Simulation summary

Task: estimate the HSE06 result for Lu on La's site in amorphous La2O3 (mean over sites) (remark: this method failed its lab check; a learned potential made the glass; the carrier often lies away from the defect).
Answer: acceptor ionization energy (0/-) 4.20 eV and E$_{c}$ − ε(0/-) 0.54 eV